First-principles data

Within DFT (PBEsol), rhombohedral In2YCsBr6 (space group No. 146) is found to have a volume of the unit cell (hexagonal axes, 30 atoms) of 1182 Å³. β-cadmium diphosphide was studied in HSE12+SOC, where its volume of the unit cell equals 559.5 Å³ and its number of atoms in the cell equals 24. Within r2SCAN meta-GGA, hexagonal Cu2MgBa (space group No. 194) is found to have a volume of the unit cell (Z = 2) of 199.2 Å³ and a volume per atom of 24.90 Å³. Within r2SCAN meta-GGA, triclinic SnZr3O8 (space group No. 2) is found to have a volume of the unit cell of 284.4 Å³ and a number of atoms in the cell of 24. Within MEAM (force field), trigonal Co2Pd (space group No. 164) is found to have a volume of the unit cell (Z = 1) of 37.37 Å³. Within PET-MAD-S 1.6 (machine-learned potential), cubic Mg3CaS4 (space group No. 221) is found to have a volume of the unit cell of 153.1 Å³ and a number of formula units Z of 1. hexagonal Co16Y3NdB4 (space group No. 191) was studied in DFT (PBE), where its volume of the unit cell (24 atoms) equals 299.3 Å³. Within r2SCAN meta-GGA, tetragonal NiCuK2F6 (space group No. 139) is found to have a volume of the unit cell of 258.4 Å³ and a number of atoms in the cell of 20. tetragonal MoTiSb (space group No. 107) was studied in DFT (PBEsol), where its volume of the unit cell equals 102.1 Å³ and its number of formula units Z equals 2. Within r2SCAN meta-GGA, cubic BiLuRa2O6 (space group No. 225) is found to have a volume of the unit cell of 639.6 Å³ and a number of formula units Z of 4. Within r2SCAN meta-GGA, tetragonal Zn2Ir (space group No. 139) is found to have a volume of the unit cell of 81.54 Å³ and a number of atoms in the cell of 6. TaPbSe2 (space group P-6m2) was studied in r2SCAN meta-GGA, where its volume of the unit cell equals 98.29 Å³, its number of formula units Z equals 1 and its volume per atom equals 24.57 Å³.